ST12 Ge / GFN1-xTB (tight binding) / cell volume (12 atoms): 268.4 Å³
rhombohedral Hf4C3P (No. 166) / r²SCAN / cell volume (hexagonal axes, Z = 3): 330.5 Å³
triclinic SrMgZr7O16 (No. 1) / r2SCAN0 / cell volume (25 atoms): 309.5 Å³
monoclinic Li2Mn(AsO4)(CO3) (No. 11) / r2SCAN+U / cell volume: 280.8 Å³ / number of formula units Z: 2